DFT results

compound & space group & method & result \\
\hline
BaGa$_{3}$Pt & I4mm & r²SCAN+rVV10 & unit-cell volume (Z = 2) 215.0 Å³ \\
CeN$_{2}$TeZr & P2$_{1}$/m & r2SCAN & unit-cell volume (Z = 2) 200.4 Å³ \\
Pd$_{15}$VZn$_{4}$ & P4/mmm & r2SCAN & unit cell volume 290.2 Å³; number of formula units Z 1; volume per atom 14.51 Å³ \\
P$_{2}$Pd$_{2}$Sm & I4/mmm & r2SCAN & unit cell volume 168.3 Å³; number of formula units Z 2 \\